Calculations on Zn3Mo3N (Fd-3m, cubic) with DFT-r2SCAN yield a states at the Fermi level per eV per atom of its element (Mo 4d) of 1.04, a states at the Fermi level per eV per atom of its element (Zn 3d) of 0.023 and a states at the Fermi level per eV per atom of its element (N 2p) of 0.097. With DFT-r2SCAN, we obtain for GaZn5Ni6 (P2/m, monoclinic) a states at the Fermi level per eV per atom of its element (Ni 3d) of 0.33, a states at the Fermi level per eV per atom of its element (Zn 3d) of 0.010, a states at the Fermi level per eV per atom of its element (Ga 4s) of 0.043 and a states at the Fermi level per eV per atom of its element (Ga 4p) of 0.32. Calculations on IrNi3Y2P4 (P-4m2, tetragonal) with DFT-r2SCAN yield a bulk modulus of 165 GPa. Calculations on AuPd2La (P4/mmm, tetragonal) with DFT-r2SCAN yield a unscreened plasma energy of free electrons of 3.87 eV, a lowest plasmon of 9.24 eV, a sunlight absorbed by an opaque piece of 47 %, a daylight through a 10 nm film of 32 %, a width of hyperbolic range of 0.00 eV and a mean interband ε2 from 800 to 2500 nm of 28.